DFT results

When intermetallic Au$_{6}$Zn$_{2}$In (C2/m) is calculated with r²SCAN, the field gradient Vzz (Zn) is 3.41 ×10²¹ V/m², the field gradient's asymmetry (Zn) is 0.09, the quadrupole coupling size (Zn) is 10.1 MHz, the highest NQR line (Zn) is 3.02 MHz, the field gradient Vzz (In) is -9.62 ×10²¹ V/m² and the field gradient's asymmetry (In) is 0.51.
When Sc5Co2Ni (I4/mcm) is calculated with r²SCAN, the field gradient Vzz (Co) is 2.01 ×10²¹ V/m², the field gradient's asymmetry (Co) is 0.50, the quadrupole coupling size (Co) is 20.4 MHz, the highest NQR line (Co) is 4.26 MHz, the field gradient Vzz (Ni) is -0.49 ×10²¹ V/m² and the field gradient's asymmetry (Ni) is 0.00.
When hafnium iridium telluride (Hf$_{6}$IrTe$_{2}$) (P$\bar{6}$2m) is calculated with r²SCAN, the field gradient Vzz (Te) is -9.08 ×10²¹ V/m² and the field gradient's asymmetry (Te) is 0.00.
When sodium thallium neptunium chloride (NaTl$_{2}$NpCl$_{6}$) (C2/m) is calculated with r²SCAN+U, the field gradient Vzz (Na) is 0.136 ×10²¹ V/m², the field gradient's asymmetry (Na) is 0.31, the quadrupole coupling size (Na) is 0.341 MHz, the highest NQR line (Na) is 0.173 MHz, the field gradient Vzz (Tl) is -3.89 ×10²¹ V/m² and the field gradient's asymmetry (Tl) is 0.39.
When silver zinc gallium fluoride (AgZnGaF$_{6}$) (P$\bar{3}$1c) is calculated with r²SCAN, the field gradient Vzz (Ag) is -1.16 ×10²¹ V/m², the field gradient's asymmetry (Ag) is 0.00, the field gradient Vzz (Zn) is 2.01 ×10²¹ V/m², the field gradient's asymmetry (Zn) is 0.00, the quadrupole coupling size (Zn) is 5.93 MHz and the highest NQR line (Zn) is 1.78 MHz.
When intermetallic Ir$_{2}$FeAl (P4/mmm) is calculated with r²SCAN, the field gradient Vzz (Fe) is -0.69 ×10²¹ V/m², the field gradient's asymmetry (Fe) is 0.00, the field gradient Vzz (Al) is -0.44 ×10²¹ V/m², the field gradient's asymmetry (Al) is 0.00, the quadrupole coupling size (Al) is 1.57 MHz and the highest NQR line (Al) is 0.471 MHz.
We ran r²SCAN on nickel ruthenium arsenide (NiRuAs$_{6}$) (C2/m) and found that its field gradient Vzz (Ni) is -2.33 ×10²¹ V/m², its field gradient's asymmetry (Ni) is 0.44, its quadrupole coupling size (Ni) is 9.13 MHz, its highest NQR line (Ni) is 4.71 MHz, its field gradient Vzz (Ru) is -1.91 ×10²¹ V/m² and its field gradient's asymmetry (Ru) is 0.32.
We ran r²SCAN on sodium protactinium sulfide (Na$_{3}$PaS$_{4}$) (Cmmm) and found that its field gradient Vzz (Pa) is 25.0 ×10²¹ V/m² and its field gradient's asymmetry (Pa) is 0.94.
We ran r²SCAN on SrCaPd2P2 (P-3m1) and found that its field gradient Vzz (Sr) is -3.17 ×10²¹ V/m², its field gradient's asymmetry (Sr) is 0.00, its quadrupole coupling size (Sr) is 23.3 MHz, its highest NQR line (Sr) is 3.89 MHz, its field gradient Vzz (Ca) is -0.78 ×10²¹ V/m² and its field gradient's asymmetry (Ca) is 0.00.
We ran r²SCAN on francium tantalum nitride (FrTaN$_{2}$) (I$\bar{4}$2d) and found that its field gradient Vzz (N) is -2.23 ×10²¹ V/m², its field gradient's asymmetry (N) is 0.01, its quadrupole coupling size (N) is 1.10 MHz and its highest NQR line (N) is 0.830 MHz.
When intermetallic SrPt$_{2}$AlSn (P2$_{1}$/m) is calculated with r²SCAN, the field gradient Vzz (Sr) is -1.47 ×10²¹ V/m², the field gradient's asymmetry (Sr) is 0.89, the quadrupole coupling size (Sr) is 10.9 MHz, the highest NQR line (Sr) is 1.69 MHz, the field gradient Vzz (Al) is 0.58 ×10²¹ V/m² and the field gradient's asymmetry (Al) is 0.02.
When intermetallic Ba$_{2}$ZnIn$_{3}$ (Cm) is calculated with r²SCAN, the field gradient Vzz (Zn) is 1.32 ×10²¹ V/m², the field gradient's asymmetry (Zn) is 0.19, the quadrupole coupling size (Zn) is 3.88 MHz and the highest NQR line (Zn) is 1.16 MHz.